{"compound": "La3Au3In8", "space_group": "C2/m", "method": "DFT (r2SCAN)", "mean atoms-in-molecules (AIM) basin volume for La [Å^3]": 24.2, "mean atoms-in-molecules (AIM) basin volume for Au [Å^3]": 27.4, "mean atoms-in-molecules (AIM) basin volume for In [Å^3]": 24.3}
{"compound": "tetragonal Hf2CN", "space_group": "P4/mmm, no. 123", "method": "DFT (r2SCAN)", "average volume per atom [Å^3/atom]": 12.0}